First-principles data

Q: What does r2SCAN give for Ca₉O₂F₁₄ (P3̄)?
A: The elastic stiffness C15 is -4.1 GPa.

In experiments on Ag2Se (P212121), the band gap is 0.08 eV (293 K).
Q: What does r2SCAN give for Ag2Se (Cmcm)?
A: The calculated band gap is 0.90 eV.

Task: estimate the r²SCAN+rVV10 result for Fr2AmCl8 (C2/m).
Answer: energy separation to the next valence band of the same spin 0.21 eV

Task: estimate the vdW-DF3-opt2 result for Ca₆SiGeN₆ (R3).
Answer: E_form -1.16 eV atom⁻¹

Task: estimate the r2SCAN result for Sm₂BiTe (R3̄m).
Answer: atomic volume 32.0 Å^3/atom

Task: estimate the r2SCAN result for Bi₁₄O₁₆(SO₂)(SO₄)₄ (C2).
Answer: mh* (∥ b) 8.9 m₀ and hole mass 15° off the ab-plane normal 41 m₀

Task: estimate the r2SCAN result for Ni₂AuZn₈ (C2/m).
Answer: ε2 at 0.5 eV excluding the intraband (Drude) term 65, ε2 at 0.75 eV excluding the intraband (Drude) term 48, ε2 at 1 eV excluding the intraband (Drude) term 31, ε2 at 1.25 eV excluding the intraband (Drude) term 22, ε2 at 1.5 eV excluding the intraband (Drude) term 22 and ε2 at 2 eV excluding the intraband (Drude) term 23

Task: estimate the r2SCAN result for CsSc(CO₃)₂ (C2/c).
Answer: mean Bader charge on cesium atoms 0.90 e, mean Bader charge on scandium atoms 2.22 e, mean Bader charge on carbon atoms 2.38 e and mean Bader charge on oxygen atoms -1.31 e

Q: What does LDA give for the (111) surface of Cu3Si (Pm-3m) (4.2 Å film) (remark: doubtful: it includes the strain energy of another functional's geometry)?
A: The γ_surf is 1.42 J m⁻².

Task: estimate the r²SCAN+rVV10 result for Na₂USb₂S₆ (C2/m).
Answer: energy separation to the next valence band of the same spin 0.10 eV

Q: What does r2SCAN give for SrNi₄P₂ (R3̄m)?
A: The 4d-projected local density of states at the Fermi level per eV per strontium atom is 0.33, the 3d-projected local density of states at the Fermi level per eV per nickel atom is 0.63 and the 3p-projected local density of states at the Fermi level per eV per phosphorus atom is 0.34.

Task: estimate the r2SCAN result for MnNi₅Zn₄ (P4/mmm).
Answer: absorption cross section per particle volume (C_abs/V) for a small sphere immersed in water, 400 to 700 nm 24 μm²/μm³ and absorption cross section per particle volume (C_abs/V) for a small sphere immersed in water, 700 to 1350 nm 5.9 μm²/μm³

Q: What does r²SCAN shifted to the HSE06 gap + spin-orbit coupling give for CdI2-type magnesium iodide?
A: The n(E ⊥ c) at 589 nm is 2.15 and the n (E ∥ c, λ = 589 nm) is 2.11.

Task: estimate the r2SCAN result for Co₃Ni (P2₁/m).
Answer: elastic stiffness C44 102 GPa, elastic stiffness C55 96.1 GPa, elastic stiffness C66 94.0 GPa, elastic stiffness C15 -0.1 GPa, elastic stiffness C25 4.1 GPa and elastic stiffness C35 2.2 GPa

Q: What does r2SCAN give for La₂Ni₃Ga₆ (P6̄2m)?
A: The reflectivity for light of wavelength 450 nm is 48 %, the reflectivity for light of wavelength 550 nm is 43 %, the reflectivity for light of wavelength 633 nm is 56 % and the reflectivity for light of wavelength 650 nm is 59 %.

Task: estimate the r2SCAN result for an isolated Al solute atom in Nb₅GaSn₂ (I4/mcm) (remark: it replaces Ga; with a chemical potential of -0.94 eV for the replaced atom).
Answer: solution enthalpy referenced to the pure solute element -0.81 eV